First-principles data

We ran r2SCAN+D3(BJ) on Nb₂SeTe₃ (#156) and found that its volume of the unit cell (6 atoms) is 156.0 Å³. We ran PET-OMat-S (machine-learned potential) on Ba₂MnFeO₆ (#123) and found that its volume of the conventional unit cell (10 atoms) is 130.2 Å³ and its volume per atom is 13.02 Å³. When Sr2SnO4 (P42/ncm) is calculated with DFT (PBEsol), the unit cell volume (28 atoms) is 416.0 Å³ and the volume per atom is 14.86 Å³. When Au2WSe (R-3m) is calculated with vdW-DF3-opt2, the volume of the unit cell (hexagonal axes, 12 atoms) is 239.7 Å³. We ran r2SCAN meta-GGA on CaLaPdCu (#38) and found that its cell volume (8 atoms) is 196.2 Å³ and its volume per atom is 24.53 Å³. We ran DFT (PBEsol) on Mg₂Sc₆O (#225) and found that its volume of the unit cell is 729.8 Å³ and its number of formula units Z is 4. When Pd2Si (Fm-3m) is calculated with WC, the volume of the unit cell is 182.5 Å³, the number of formula units Z is 4 and the volume per atom is 15.21 Å³. We ran SevenNet-0 (machine-learned potential) on BaFe2OS2 (Pmmn) and found that its cell volume V is 272.3 Å³ and its number of atoms in the cell is 12. We ran r2SCAN meta-GGA on YRhGa₅ (#123) and found that its cell volume V (7 atoms) is 125.6 Å³. We ran r2SCAN meta-GGA on In3C2 (R-3m) and found that its volume of the unit cell (hexagonal axes) is 241.8 Å³, its number of formula units Z is 3 and its volume per atom is 16.12 Å³. We ran r2SCAN meta-GGA on LaNi₃AuGa (#10) and found that its unit-cell volume is 96.12 Å³ and its number of formula units Z is 1. When anatase-type ZrO2 (I41/amd) is calculated with WC, the volume of the unit cell is 171.6 Å³ and the number of formula units Z is 4. We ran vdW-DF-cx on beta-lutetium borate and found that its volume of the conventional unit cell (hexagonal axes) is 338.3 Å³ and its number of formula units Z is 6. When Ti₂MoPd (#225) is calculated with r2SCAN meta-GGA, the unit-cell volume (16 atoms) is 246.7 Å³. When MgAu2S2 (P-1) is calculated with r2SCAN+rVV10, the unit cell volume is 1729 Å³ and the number of atoms in the cell is 80. When Zn₄SnGeSi₂N₈ (#1) is calculated with vdW-DF-cx, the unit cell volume is 183.5 Å³, the number of formula units Z is 1 and the volume per atom is 11.47 Å³. We ran rVV10 on In₂NP (#164) and found that its cell volume (Z = 1) is 71.19 Å³. When LaCuS₂ (#156) is calculated with r2SCAN+rVV10, the conventional cell volume (4 atoms) is 89.68 Å³ and the volume per atom is 22.42 Å³. When thallium bismuth sulfide (#166) is calculated with PET-OMAD-S (machine-learned potential), the cell volume V (hexagonal axes, Z = 3) is 312.6 Å³. We ran DFT-LDA on tantalum carbide (#166) and found that its unit cell volume (hexagonal axes, 12 atoms) is 157.7 Å³ and its volume per atom is 13.14 Å³. When Nb₅Pd₂ (#139) is calculated with r2SCAN meta-GGA, the cell volume (14 atoms) is 240.1 Å³. We ran r2SCAN+rVV10 on Ni2Cu7Sn3 (Imm2) and found that its volume of the unit cell is 322.4 Å³ and its number of atoms in the cell is 24. When Mg₂BN₂I (#15) is calculated with r2SCAN meta-GGA, the volume of the unit cell is 395.3 Å³ and the number of atoms in the cell is 24. We ran r2SCAN+U on MgVO₂ (#166) and found that its volume of the unit cell (hexagonal axes, Z = 6) is 232.1 Å³.